Calculated properties

[r2SCAN] Sc2CuAu (Fm-3m), (1 0 0) surface, terminated by 2 Sc, with CuAu beneath: work function = 3.58 eV
[Boltzmann equation in the hybrid HSE06] CaLa2CoO6 (R-3) (remark: without scattering by spins): ratio of κL along the most conductive direction to that along the least conductive at room temperature (Boltzmann transport, HSE06) = 1.11, min. principal κL (300 K, BTE, HSE06) = 2.14 W/(m K), orientation-averaged phonon thermal conductivity at room temperature calculated with the HSE06 hybrid functional = 2.27 W/(m K)
[rev-vdW-DF2] EuGe2-type SrGe2: net magnetic moment μ = 0.00 Bohr magnetons per atom
[r2SCAN] CaPdPb (Pnma): interband part of Im ε(ω) at a photon energy of 3 eV = 8.9, interband part of Im ε(ω) at a photon energy of 5 eV = 6.0
[OFR2] PdAg3N (Pm-3m): density of states within about 0.2 eV of the Fermi energy = 0.141 states/eV per atom
[r2SCAN+U] Ba3Fe2RhO9 (P63mc), 300 K: phonon thermal conductivity along the a axis = 3.2 W/(m K), lattice thermal conductivity κl in the b direction = 3.2 W/(m K), phonon thermal conductivity parallel to c = 2.7 W/(m K)
[harmonic phonons in HSE06 (with PBEsol+U's Born charges)] perovskite ScVO3: HSE06 rms displacement of V along one axis at 298 K = 0.057 angstrom, mean vibration frequency ⟨ω⟩ of vanadium atoms at the HSE06 level = 313 cm^-1
[HSE06] BaZn2V2O8 (P-3), (0001) surface, ending in half a plane of Ba over 3 O, from the bulk band edges: surface ionisation energy = 6.08 eV
[r2SCAN] Ba2Pd4SnSb3 (P-4m2): wavelength at the reflectance minimum = 480 nm, reflectivity at the dip = 21 %
[r2SCAN] CaV2Al20 (Fd-3m): shear modulus G = 66.3 GPa, E-modulus = 162 GPa, Poisson's ratio (μ) = 0.22, D_calc = 3.01 g/cc, K = 96.6 GPa, elastic anisotropy (universal index) = 0.05
[r2SCAN with the gap of HSE06, with independent particles] VSiO3 (C2/c): extinction coefficient k of the film at 365 nm = 0.00, film n at 365 nm = 1.98
[r2SCAN+rVV10] VSiTe (P4/nmm): unscreened plasma frequency = 2.28 eV, Fermi-surface rms average of vF = 2.47 ×10⁵ m/s, product of electrical resistivity ρ and carrier mean free path λ = 24.7 ×10⁻¹⁶ Ω m², minimum plasma energy ħω_p = 1.56 eV, plasma frequency along the direction where it is highest = 2.56 eV, resistivity–mean free path product along the best axis = 19.6 ×10⁻¹⁶ Ω m²
[r2SCAN] NbVCu2Si4 (P4mm): magnitude of the V quadrupole coupling constant = 3.58 MHz, position of the highest-frequency peak in the vanadium NQR spectrum = 0.768 MHz, principal component of the electric field gradient at the copper site = 1.80 ×10²¹ V/m², copper electric field gradient (EFG) asymmetry parameter = 0.03, magnitude of the Cu quadrupole coupling constant = 9.55 MHz, position of the highest-frequency peak in the copper NQR spectrum = 4.78 MHz
[r2SCAN] YFe5B2 (Immm): L* = 79, CIELAB red-green coordinate a* = 1, b* = 0.00, C* = 1
[r2SCAN+rVV10] K4SbBr (C2/c): magnitude of the Br quadrupole coupling constant = 3.50 MHz, position of the highest-frequency peak in the bromine NQR spectrum = 1.77 MHz
[r2SCAN] Ni9AlAs2 (P4/mmm): 3d-projected electron count per Ni site in the occupied bands = 8.9, mean energy of the filled nickel 3d states measured from the Fermi level = -2.12 eV, 3p-projected electron count per Al site in the occupied bands = 2.4, mean energy of the filled aluminum 3p states measured from the Fermi level = -4.43 eV, 4s-projected electron count per As site in the occupied bands = 1.7, mean energy of the filled arsenic 4s states measured from the Fermi level = -12.83 eV
[Boltzmann equation in r2SCAN] TlPbTa2O5F3 (P21/c), temperature: 300: orientation-averaged phonon thermal conductivity at room temperature from r²SCAN Boltzmann transport calculations = 0.70 W/(m K), 300 K lattice thermal conductivity (LTC) in the lowest-κ direction from r2SCAN Boltzmann transport calculations = 0.52 W/(m K), r2SCAN Boltzmann-transport lattice thermal conductivity anisotropy (highest/lowest direction) at room temperature = 1.58, r2SCAN average phonon linewidth-to-frequency ratio at room temperature = 6.9 %, wave-like tunneling fraction of the lattice thermal conductivity at room temperature calculated with r2SCAN = 66 %
[LDA] NaLiSe (P4/nmm): min. optical phonon freq. at Γ (imag. as negative) = 102.0 cm^-1
[r2SCAN] Sr2RuRhGe2 (P-4m2): average QTAIM charge of Sr = 1.27 e, average QTAIM charge of Ru = -0.58 e, average QTAIM charge of Rh = -0.73 e, average QTAIM charge of Ge = -0.62 e
[r2SCAN with HSE06 band edges] 3C-SiC, oxygen atom occupying a carbon lattice site, under the most favorable growth conditions for the defect (remark: further charges may be stable): E_form at the VBM (q = +2) = -0.68 eV, E_form at the VBM (q = +1) = 1.25 eV
[r2SCAN+U+rVV10] Co(H3PO4)2(H2PO4)2 (P-1): spontaneous magnetization = 0.12 T
[r2SCAN] Tl2SiF6 (Fm-3m): energy above the convex hull = 0.0 meV per atom, cohesive energy (E_coh) = 4.44 eV/atom, D_calc = 6.08 g/cc, formation energy E_f calculated with spin–orbit coupling (SOC) = -2.826 eV/atom [lab value: density 5.72 g/cm³]
[r2SCAN + SOC] LiZnSb (F-43m), holes (remark: The undoped crystal's own electrons and holes change the coefficient by 10 μV/K or more up to 10¹⁸ per cm³ at 900 K, and the second set's often at heavier doping and lower temperature too. Those values hang on the gap, and on giving electrons and holes the same relaxation time. r2SCAN usually makes a gap too narrow. HSE06 gives these bands a gap of 1.17 eV): Seebeck coefficient (1e+18 cm⁻³ doping, 600 K) = 483 μV/K, Seebeck coefficient (1e+19 cm⁻³ doping, 600 K) = 290 μV/K, Seebeck coefficient (1e+20 cm⁻³ doping, 600 K) = 128 μV/K
[r2SCAN] Sc8Ge3SiTe4 (R-3m): 3p-projected electron count per Si site in the occupied bands = 3.4, mean energy of the filled silicon 3p states measured from the Fermi level = -1.64 eV, 5s-projected electron count per Te site in the occupied bands = 1.7, mean energy of the filled tellurium 5s states measured from the Fermi level = -11.84 eV, 5p-projected electron count per Te site in the occupied bands = 4.7, mean energy of the filled tellurium 5p states measured from the Fermi level = -3.46 eV
[r2SCAN+U+rVV10] NiMn(OH)2Cl2 (P3m1): me* in the ab plane = 3.2 mₑ
[PBEsol] Mg5CdZn4Sn2 (I4/mmm), (001) biaxial strain, ε = +2.4%: min. optical phonon freq. at Γ (imag. as negative) = 27.23 cm^-1
[r2SCAN+rVV10 with HSE06 band edges] AgInS2(110)/Ge(110) heterojunction (remark: not checked against measurements): VBO (AgInS2 relative to Ge) = -1.39 eV, CBO (AgInS2 relative to Ge) = -0.60 eV
[r2SCAN] PtAuGe3 (C2/m): C_abs/V of a small sphere in water (400–700 nm) = 13 μm²/μm³, C_abs/V of a small sphere in water (700–1350 nm) = 4.0 μm²/μm³
[r2SCAN+rVV10] Rb2NaSbCl6 (P21/c): energy above the convex hull = 9 meV per atom, cohesive energy (E_coh) = 3.17 eV/atom, D_calc = 3.02 g/cc, formation energy E_f calculated with spin–orbit coupling (SOC) = -1.816 eV/atom
[r2SCAN] Hf2Nb2TaTi3C8 (P1): atomic volume = 11.1 Å^3/atom
[r2SCAN] Pd2AuBi2 (P4/mbm): ρλ figure of merit along the worst transport axis = 20.7 ×10⁻¹⁶ Ω m²
[r2SCAN] Sr3Lu4O9 (R3), 600 K: phonon thermal conductivity along the a axis = 2.2 W/(m K), lattice thermal conductivity κl in the b direction = 2.2 W/(m K), phonon thermal conductivity parallel to c = 2.3 W/(m K)